* monoclinic Ca2MnRhO6 (P21/m), 600 K: r2SCAN+U median mean free path of heat-carrying phonons 13 nm, median group velocity v_g of the heat carriers 3.8 km/s, median heat-carrier lifetime 2.8 ps
* orthorhombic Be2PN3 (Cmc21), 600 K: r2SCAN median mean free path of heat-carrying phonons 36 nm, median group velocity v_g of the heat carriers 6.7 km/s, median heat-carrier lifetime 5.0 ps